Compound  Theory  Remark  Calculated Tauc gap [eV]  Refractive index at 633 nm
amorphous Zr57Si43 oxide  r2SCAN with HSE06's shift  a learned potential made the glass  5.425  1.874